Ba2SrO3 (P-3m1) was studied in r2SCAN, where its lowest zone-centre optic mode frequency (negative when imaginary) equals 57.27 cm^-1, its average linear thermal expansion coefficient at 300 K equals 13.47 10⁻⁶/K, its linear thermal expansion coefficient perpendicular to the c axis at 300 K equals 13.55 10⁻⁶/K, its c-axis coefficient of thermal expansion (CTE) at 300 K equals 13.29 10⁻⁶/K, its Grüneisen parameter at 300 K equals 1.689 and its Cp (300 K) equals 141.78 J/(mol K). orthorhombic Sc2AlN3 (Immm) was studied in PET-OMAD-S (machine-learned potential), where its lowest zone-centre optic mode frequency (negative when imaginary) equals 140.4 cm^-1, its average linear thermal expansion coefficient at 300 K equals 10.39 10⁻⁶/K, its Grüneisen parameter at 300 K equals 2.246, its Cp (300 K) equals 112.86 J/(mol K) and its absolute entropy at 298.15 K equals 90.18 J/(mol K). rhombohedral GaAlO3 (R-3) was studied in PBEsol, where its lowest zone-centre optic mode frequency (negative when imaginary) equals 177.3 cm^-1, its average linear thermal expansion coefficient at 300 K equals 6.352 10⁻⁶/K, its linear thermal expansion coefficient perpendicular to the c axis at 300 K equals 5.807 10⁻⁶/K, its c-axis coefficient of thermal expansion (CTE) at 300 K equals 7.443 10⁻⁶/K, its Grüneisen parameter at 300 K equals 1.380 and its Cp (300 K) equals 87.95 J/(mol K). orthorhombic Ga3AlP2N2 (Cmm2) was studied in r2SCAN, where its lowest zone-centre optic mode frequency (negative when imaginary) equals 128.1 cm^-1, its average linear thermal expansion coefficient at 300 K equals 4.923 10⁻⁶/K, its Grüneisen parameter at 300 K equals 0.857, its Cp (300 K) equals 159.44 J/(mol K) and its absolute entropy at 298.15 K equals 162.72 J/(mol K). Within PET-OMAD-S (machine-learned potential), CaPbTe2 (R-3m) is found to have a lowest zone-centre optic mode frequency (negative when imaginary) of 57.17 cm^-1, an average linear thermal expansion coefficient at 300 K of 22.40 10⁻⁶/K, a linear thermal expansion coefficient perpendicular to the c axis at 300 K of -2.905 10⁻⁶/K, a c-axis coefficient of thermal expansion (CTE) at 300 K of 73.01 10⁻⁶/K, a Grüneisen parameter at 300 K of 1.872 and a Cp (300 K) of 101.56 J/(mol K). orthorhombic Ni2CuAl (Pmmm) was studied in PBEsol, where its lowest zone-centre optic mode frequency (negative when imaginary) equals 178.7 cm^-1, its average linear thermal expansion coefficient at 300 K equals 11.41 10⁻⁶/K, its Grüneisen parameter at 300 K equals 1.869, its Cp (300 K) equals 93.00 J/(mol K) and its absolute entropy at 298.15 K equals 108.24 J/(mol K). Within PBEsol, tetragonal GaAlSb2 (P-4m2) is found to have a lowest zone-centre optic mode frequency (negative when imaginary) of 56.21 cm^-1, an average linear thermal expansion coefficient at 300 K of 5.089 10⁻⁶/K, a Grüneisen parameter at 300 K of 0.604, a Cp (300 K) of 93.40 J/(mol K) and an absolute entropy at 298.15 K of 144.32 J/(mol K). orthorhombic TiPdSi (Pnma) was studied in PBEsol, where its lowest zone-centre optic mode frequency (negative when imaginary) equals 107.1 cm^-1, its average linear thermal expansion coefficient at 300 K equals 8.108 10⁻⁶/K, its Grüneisen parameter at 300 K equals 1.746, its Cp (300 K) equals 67.05 J/(mol K) and its absolute entropy at 298.15 K equals 75.24 J/(mol K).